First-principles data

LaYO3 in P21/m by r2SCAN+D3(BJ) => static dielectric constant 12.1; vs measured: LaYO3 (Pnma): static permittivity 29 (film, La2O3 and Y2O3 combined 1:1)